Simulation summary

| Crystal | Symmetry | Functional | Result |
|---|---|---|---|
| FeTiO3 (iron(II) titanate) | Cmcm, No. 63 | r2SCAN+U | electron m* (∥ c) 1.5 m_0; electron m* (∥ a) 2.0 m_0; b-axis electron effective mass 36 m_0 |
| PuCoBaO5 | C2/c, No. 15 | r2SCAN+U | m_e* at 5° from c 3.8 m_0; b-axis electron effective mass 5.9 m_0; effective mass of conduction electrons along a direction inclined 5° to the reciprocal lattice vector a* 8.6 m_0 |
| RuSe2 (ruthenium diselenide) | C2/m, No. 12 | r2SCAN+rVV10 | effective electron mass at 21° to the [10−1] direction 1.4 m_0; b-axis electron effective mass 1.7 m_0; effective electron mass at 19° to the [101] direction 2.5 m_0 |
| ZnAg2GeTe4 | I-4, No. 82 | r2SCAN+rVV10 | electron effective mass in the ab plane 0.17 m_0; electron m* (∥ c) 0.15 m_0 |
| rhombohedral cobalt hexafluorozirconate | - | r2SCAN+U | electron effective mass in the ab plane 42 m_0; electron m* (∥ c) 25 m_0 |
| Cd5Rb2As4 | Cmcm, No. 63 | r2SCAN+rVV10 | electron m* (∥ a) 0.033 m_0; b-axis electron effective mass 0.039 m_0; electron m* (∥ c) 0.048 m_0 |
| Ba3Lu2O5S | P4/mmm | r2SCAN | electron effective mass in the ab plane 0.73 m_0; electron m* (∥ c) 0.36 m_0 |